formula; symmetry; system; theory; longest Ni–neighbour distance in the first coordination sphere [Å]; out-of-plane strain ε⊥ for the (001) orientation [%]
YNiS3; Pnma; -2% biaxial strain parallel to (001); DFT-PBEsol; 2.334; 5.513